* Ga2Ni3Ca (space group #191): r2SCAN ω_p (E ∥ a) 2.6 eV, plasma frequency ω_p along c 7.6 eV
* CaSb2O4 (space group C2/m), sheet, 2 layers: rVV10 energy of cleavage 0.40 J/m2
* Sc5GeS5 (space group #12): r2SCAN phonon energy at 50% accumulation of the 77 K electrical resistivity 21 meV
* VCrMgO4 (space group #74): r²SCAN+U spin splitting between the valence band edges 0.72 eV, conduction band edge splitting ΔE_c between spin channels 0.97 eV
* Sr2SiSe4 (space group #40): r²SCAN+rVV10 elastic stiffness constant C44 19.2 GPa, elastic stiffness constant C55 18.4 GPa, elastic stiffness constant C66 18.0 GPa
* VSrF6 (space group #2): r²SCAN+U K_0 50 GPa
* Ga3Cu3SiSe8 (space group #81), Al substitutional on Si (Al_Si): r²SCAN with HSE06 band edges E(0/-) - E_VBM 0.09 eV, E_CBM - E(0/-) 1.90 eV
* Y3PdZn3 (space group Imm2): r2SCAN theoretical E_g 0.00 eV